Computed values

crystal & symmetry & theory & average linear thermal expansion coefficient at room temperature [ppm/°C] & Grüneisen constant γ at room temperature & molar heat capacity at constant pressure and 300 K [J/(mol K)] & S at 298.15 K [J/(mol K)] \\
\hline
YScP2 (yttrium scandium phosphide) & P4/mmm & DFT (r2SCAN) & 9.876 & 1.560 & 91.36 & 104.32 \\
pyrite-type MgSe2 & - & DFT-PBEsol & 12.16 & 1.142 & 71.01 & 102.03 \\
ruthenium monosilicide (RuSi) & R-3m & DFT-PBEsol & 7.864 & 2.200 & 44.78 & 46.82 \\
Cd2SiGeP4 & I-4 & PET-OMAD-S (machine-learned potential) & 4.399 & 0.595 & 175.36 & 231.84 \\